Simulation summary

r2SCAN+rVV10 run on PrTeCl(111) [P4/nmm, No. 129], top layer Pr, then Te, from the bulk band edges (remark: 4f levels left out) finished: surface ionization energy = 4.56 eV
r2SCAN+U run on CaVO2 (calcium vanadium oxide) [R-3m, No. 166], (10-14) face, top layer CaVO2, then CaVO2, from the bulk band edges finished: surface ionization energy = 1.97 eV
HSE06 run on RbNaTiO3 (rubidium sodium titanium oxide) [C2/c, No. 15], (010) face, top layer Rb, then O, from the bulk band edges finished: surface ionization energy = 4.29 eV
r2SCAN+D3(BJ) run on ZrS2I2 [P-1], sheet, 2 layers finished: surface ionization energy = 6.21 eV